DFT results

orthorhombic Sc₂SiGe (Amm2), +2.25% shear, axes [010] and [001] / PBEsol+SOC / average DOS within approximately ±0.2 eV of the Fermi level 0.520 states/eV per atom / avg. Fermi velocity v_F 4.315 10⁵ m/s
tetragonal Ba₄La₂AlInO₂ (I4/mmm) / HSE06 / average DOS within approximately ±0.2 eV of the Fermi level 0.601 states/eV per atom / isotropic shear modulus μ (Hill approximation) 25.19 GPa / E_Hill 63.23 GPa / elastic tensor component C11 63.14 GPa / elastic tensor component C12 27.70 GPa / elastic tensor component C13 34.56 GPa
trigonal PtAuNi₂Si₂ (P3m1) / r²SCAN / average DOS within approximately ±0.2 eV of the Fermi level 0.378 states/eV per atom / directionally averaged bare plasma frequency 5.564 eV / ħω_p,ab 6.089 eV / ħω_p,c 4.330 eV / mean ρ_0 × λ over crystal directions 11.55 10⁻¹⁶ Ω m² / product of resistivity and electron mean free path in the ab plane 10.31 10⁻¹⁶ Ω m²
rhombohedral Mg₃Cu₂In₂ (R-3m) / LDA / average DOS within approximately ±0.2 eV of the Fermi level 0.293 states/eV per atom